{"formula": "ScNiIrSi3", "sg": "I4/mmm, no. 139", "case": "(116) slab, spin-unpolarized", "xc": "r2SCAN", "work function Φ [eV]": 4.46}
{"formula": "Ca5Ga2N4", "sg": "Cmce, no. 64", "case": "(010) slab, top layer a half layer of Ca, then N and Ga", "xc": "r2SCAN", "work function Φ [eV]": 2.95}
{"formula": "MnPd7P2", "sg": "I4/mmm, no. 139", "case": "(001) slab, top layer 2 Pd, then P", "xc": "r2SCAN", "work function Φ [eV]": 5.01}
{"formula": "AsTe", "sg": "Fm-3m, no. 225", "case": "(110) slab", "xc": "r2SCAN+rVV10", "work function Φ [eV]": 4.44}